Q: What does r2SCAN+rVV10 give for C$_{11}$H$_{16}$O$_{5}$ (P$\bar{1}$)?
A: The energy of formation is -0.4 eV per atom.

Q: What does DFT-r2SCAN give for ordered Hf$_{2}$AuAl$_{0.5}$In$_{0.5}$ (P4/mmm) (m/n superlattice, m = 1, n = 1)?
A: The energy of formation is -0.4 eV per atom.

Q: What does WC give for LaAl$_{4}$AgS$_{8}$ (R3m) (remark: doubtful: it includes the strain energy of another functional's geometry)?
A: The energy of formation is -1.2 eV per atom.

Task: estimate the r2SCAN+rVV10 result for Ta$_{2}$Pd (Fmmm).
Answer: energy of formation -0.2 eV per atom

Q: What does MACE-MPA-0 (machine-learned potential) give for Nb2Ir2In (P4/mbm)?
A: The energy of formation is -0.4 eV per atom.

Q: What does r2SCAN+rVV10 give for Ta$_{18}$Pt$_{2}$AlSb$_{3}$ (P$\bar{3}$)?
A: The energy of formation is -0.2 eV per atom.

Task: estimate the r2SCAN+U result for NaFeSnO$_{4}$ (Pmc2$_{1}$).
Answer: energy of formation -1.9 eV per atom

Q: What does r2SCAN+U give for TaV$_{2}$O$_{6}$ (P1)?
A: The energy of formation is -2.7 eV per atom.

Q: What does rSCAN give for SnGe2Br6 (C2/m) (remark: doubtful: it includes the strain energy of another functional's geometry)?
A: The energy of formation is -0.7 eV per atom.

Q: What does DFT-r2SCAN give for Mg$_{3}$Au$_{2}$Sn (P4/mmm)?
A: The energy of formation is -0.4 eV per atom.

Q: What does DFT-r2SCAN give for HfTiCoIn (P4mm)?
A: The energy of formation is -0.3 eV per atom.

Task: estimate the DFT-HSE06 result for TaRu$_{3}$B (Pm$\bar{3}$m) (remark: doubtful: it includes the strain energy of another functional's geometry).
Answer: energy of formation -0.5 eV per atom